Calculations on monoclinic NaLaCoWO6 (space group P2_1, No. 4) (for T = 300 K) with r2SCAN+U yield a lattice contribution to the thermal conductivity along a within one grain of size 100 nm of 2.3 W/(m K), a phonon thermal conductivity in the b direction inside one 100 nm grain of 2.4 W/(m K) and a κ_L along c in a single 100 nm grain of 1.8 W/(m K).